## CsTl2AcCl6 (R3)
r2SCAN+rVV10 results
energy separation ΔE to the next valence band: 0.41 eV

## HI3O8 (P2_1/c)
r2SCAN+rVV10 results
energy separation ΔE to the next valence band: 0.00 eV

## C10H6N2O4 (C2/c)
r2SCAN+rVV10 results
energy separation ΔE to the next valence band: 0.00 eV

## RbLiZnTe2 (I-4m2)
r2SCAN+rVV10 results
energy separation ΔE to the next valence band: 0.00 eV

## Cu2CdSiTeSe3 (Cm)
r²SCAN results
energy separation ΔE to the next valence band: 0.01 eV

## KSrPSe4 (P2_1/m)
r2SCAN+rVV10 results
energy separation ΔE to the next valence band: 0.11 eV

## NaHoP4O12 (P2_1/c)
r²SCAN results
energy separation ΔE to the next valence band: 0.00 eV

## C10H8O5 (P-1)
r2SCAN+rVV10 results
energy separation ΔE to the next valence band: 0.02 eV

## BaAc2H8 (Immm)
r²SCAN results
energy separation ΔE to the next valence band: 0.81 eV

## KAsP2O8 (P-3)
r²SCAN results
energy separation ΔE to the next valence band: 0.00 eV

## Ca2OsN4 (P2_1)
r²SCAN results
energy separation ΔE to the next valence band: 0.00 eV

## Na6Sr3P4S16 (R3m)
r²SCAN results
energy separation ΔE to the next valence band: 0.00 eV

## Pb4Sn3WO13 (R3m)
r²SCAN results
energy separation ΔE to the next valence band: 0.22 eV

## BiSnBS4 (P2_1)
r2SCAN+rVV10 results
energy separation ΔE to the next valence band: 0.38 eV

## RbAuI2 (R-3m)
r2SCAN+rVV10 results
energy separation ΔE to the next valence band: 0.00 eV

## LiRhTiO4 (Imma)
r²SCAN results
energy separation ΔE to the next valence band: 0.09 eV

## Cs2GeS4 (C2/m)
r2SCAN+rVV10 results
energy separation ΔE to the next valence band: 0.21 eV

## SmTbEr2N4 (P2/m)
r²SCAN results
energy separation ΔE to the next valence band: 0.00 eV

## Bi2InGaO6 (P2_1/c)
r²SCAN results
energy separation ΔE to the next valence band: 0.00 eV

## BaZrH2Cl8 (P-1)
r2SCAN+rVV10 results
energy separation ΔE to the next valence band: 0.07 eV

## C3H4BrN3O3Pb (Pna2_1)
r2SCAN+rVV10 results
energy separation ΔE to the next valence band: 0.00 eV

## Tb2Te4O11 (C2/c)
r²SCAN results
energy separation ΔE to the next valence band: 0.18 eV

## CaTiO3 (calcium titanium oxide) (P2_1/c)
r²SCAN results
energy separation ΔE to the next valence band: 0.00 eV

## C15H15F3N2O2S (P-1)
r2SCAN+rVV10 results
energy separation ΔE to the next valence band: 0.05 eV

## C4H10N2O10Zn (C2/c)
r2SCAN+rVV10 results
energy separation ΔE to the next valence band: 0.00 eV

## C12H8Hg2I4N6 (P-1)
r2SCAN+rVV10 results
energy separation ΔE to the next valence band: 0.25 eV

## Ag3Sc3ZrTe8 (R-3m)
r2SCAN+rVV10 results
energy separation ΔE to the next valence band: 0.00 eV

## Ba2YAlSe5 (P-1)
r2SCAN+rVV10 results
energy separation ΔE to the next valence band: 0.07 eV

## BaTiO3 (barium titanium oxide) (C2/m)
r²SCAN results
energy separation ΔE to the next valence band: 0.03 eV

## BaMgCdBi2 (P3m1)
r2SCAN+rVV10 results
energy separation ΔE to the next valence band: 0.00 eV

## scheelite-type dysprosium niobate
r²SCAN results
energy separation ΔE to the next valence band: 0.00 eV

## schuetteite (basic mercury(II) sulfate) (P3_121)
r2SCAN+rVV10 results
energy separation ΔE to the next valence band: 0.06 eV